Computed values

orthorhombic Al1 Cd1 N1 O1 [No. 26] / r2SCAN meta-GGA / shear modulus μ: 49 GPa / tensile modulus: 131 GPa
triclinic C6H10NNaO9S [No. 2] / r2SCAN+rVV10 / shear modulus μ: 10.4 GPa / tensile modulus: 27.2 GPa / ν: 0.31 / calculated density: 1.90 g cm⁻³ / bulk modulus (K): 22.7 GPa / AU: 1.8
cubic ordered Ba0.75Sr0.25O [No. 221] / r2SCAN meta-GGA / shear modulus μ: 41 GPa / tensile modulus: 105 GPa
Y3CoGa3Si2 [P-62m] / r2SCAN meta-GGA / shear modulus μ: 69.3 GPa / tensile modulus: 166 GPa / ν: 0.20 / calculated density: 5.86 g cm⁻³ / bulk modulus (K): 91.2 GPa / AU: 0.38
Hf4Fe2Sn5 [P2/m] / r2SCAN meta-GGA / shear modulus μ: 45.7 GPa / tensile modulus: 119 GPa / ν: 0.30 / calculated density: 10.6 g cm⁻³ / bulk modulus (K): 100 GPa / AU: 0.15
NbIrSi [F-43m] / r2SCAN meta-GGA / shear modulus μ: 92 GPa / tensile modulus: 242 GPa
hexagonal Mg1 Sn1 Sr1 [No. 189] / r2SCAN meta-GGA / shear modulus μ: 32.0 GPa / tensile modulus: 75.6 GPa / ν: 0.18 / calculated density: 4.30 g cm⁻³ / bulk modulus (K): 39.3 GPa / AU: 0.07
monoclinic Ca2 F6 Zn1 [No. 14] / r2SCAN meta-GGA / shear modulus μ: 24.0 GPa / tensile modulus: 59.4 GPa / ν: 0.24 / calculated density: 3.48 g cm⁻³ / bulk modulus (K): 31.8 GPa / AU: 1.7
Gd3GaO [Pm-3m] / r2SCAN meta-GGA / shear modulus μ: 49 GPa / tensile modulus: 122 GPa
tetragonal Ge2 Nb3 [No. 127] / r2SCAN meta-GGA / shear modulus μ: 96 GPa / tensile modulus: 245 GPa
cubic Ni4 Pt1 Sc1 [No. 216] / r2SCAN meta-GGA / shear modulus μ: 94.2 GPa / tensile modulus: 243 GPa / ν: 0.29 / calculated density: 10.4 g cm⁻³ / bulk modulus (K): 193 GPa / AU: 0.02
monoclinic B1 Ga2 Ir2 Sr2 [No. 12] / r2SCAN meta-GGA / shear modulus μ: 33.7 GPa / tensile modulus: 83.6 GPa / ν: 0.24 / calculated density: 8.03 g cm⁻³ / bulk modulus (K): 50.7 GPa / AU: 1.3
orthorhombic Rh1 Sn3 [No. 64] / r2SCAN+rVV10 / shear modulus μ: 51 GPa / tensile modulus: 130 GPa
orthorhombic B4 Dy1 V1 [No. 55] / r2SCAN meta-GGA / shear modulus μ: 206 GPa / tensile modulus: 470 GPa / ν: 0.14 / calculated density: 7.13 g cm⁻³ / bulk modulus (K): 216 GPa / AU: 0.17
tetragonal ordered Hf0.25Zr0.75O2 [No. 121] / r2SCAN meta-GGA / shear modulus μ: 66.9 GPa / tensile modulus: 180 GPa / ν: 0.34 / calculated density: 7.14 g cm⁻³ / bulk modulus (K): 183 GPa / AU: 5.2
orthorhombic Cu3 La1 [No. 62] / r2SCAN meta-GGA / shear modulus μ: 22.4 GPa / tensile modulus: 61.7 GPa / ν: 0.38 / calculated density: 7.80 g cm⁻³ / bulk modulus (K): 85.6 GPa / AU: 0.43
monoclinic As1 Ba6 Pd2 [No. 12] / r2SCAN+rVV10 / shear modulus μ: 4.5 GPa / tensile modulus: 12.1 GPa / ν: 0.34 / calculated density: 4.28 g cm⁻³ / bulk modulus (K): 12.3 GPa / AU: 7.8
orthorhombic O4 Sb1 Sc1 [No. 65] / r2SCAN+rVV10 / shear modulus μ: 100 GPa / tensile modulus: 257 GPa
Mn2VTe4 [C2/m] / r2SCAN meta-GGA / shear modulus μ: 25.1 GPa / tensile modulus: 65.2 GPa / ν: 0.30 / calculated density: 6.25 g cm⁻³ / bulk modulus (K): 53.3 GPa / AU: 0.21
rhombohedral Al3 Cu2 Ni8 Ta2 Zn5 [No. 160] / DFT (PBEsol) / shear modulus μ: 45 GPa / tensile modulus: 123 GPa
tetragonal Cu3 Ni1 [No. 139] / r2SCAN meta-GGA / shear modulus μ: 66.7 GPa / tensile modulus: 178 GPa / ν: 0.34 / calculated density: 9.31 g cm⁻³ / bulk modulus (K): 180 GPa / AU: 1.9
monoclinic K1 La2 Nb1 O6 [No. 12] / r2SCAN meta-GGA / shear modulus μ: 47.1 GPa / tensile modulus: 122 GPa / ν: 0.29 / calculated density: 5.32 g cm⁻³ / bulk modulus (K): 98.2 GPa / AU: 0.42
monoclinic Cr1 O4 Pd1 [No. 15] / r2SCAN+U / shear modulus μ: 16 GPa / tensile modulus: 41 GPa
orthorhombic Ag3 Ca1 Ga2 [No. 65] / r2SCAN meta-GGA / shear modulus μ: 33.1 GPa / tensile modulus: 86.8 GPa / ν: 0.31 / calculated density: 7.15 g cm⁻³ / bulk modulus (K): 75.1 GPa / AU: 0.21
monoclinic Bi1 O4 Os1 [No. 15] / r2SCAN meta-GGA / shear modulus μ: 67 GPa / tensile modulus: 165 GPa
cubic Li2 Mg1 Tl1 [No. 225] / r2SCAN+rVV10 / shear modulus μ: 22 GPa / tensile modulus: 53 GPa
tetragonal Fe1 Rh5 Sc4 [No. 123] / r2SCAN meta-GGA / shear modulus μ: 67.9 GPa / tensile modulus: 178 GPa / ν: 0.31 / calculated density: 7.84 g cm⁻³ / bulk modulus (K): 158 GPa / AU: 0.02
Li2MgBr4 [Cmmm] / r2SCAN+rVV10 / shear modulus μ: 16 GPa / tensile modulus: 40 GPa
monoclinic Co2 In5 Sc2 Zr2 [No. 10] / r2SCAN meta-GGA / shear modulus μ: 49 GPa / tensile modulus: 123 GPa
Ta3Nb4W [P4/mmm] / r2SCAN meta-GGA / shear modulus μ: 49.1 GPa / tensile modulus: 136 GPa / ν: 0.39 / calculated density: 12.9 g cm⁻³ / bulk modulus (K): 201 GPa / AU: 0.20
rhombohedral Al3 Hf2 Pt1 [No. 166] / r2SCAN meta-GGA / shear modulus μ: 101 GPa / tensile modulus: 249 GPa / ν: 0.23 / calculated density: 10.4 g cm⁻³ / bulk modulus (K): 154 GPa / AU: 0.01
MgCd4Se5 [P3m1] / r2SCAN meta-GGA / shear modulus μ: 15 GPa / tensile modulus: 42 GPa